Simulation summary

[r2SCAN meta-GGA] cubic CaNiSi (space group P2₁3): E_f = -0.58 eV/atom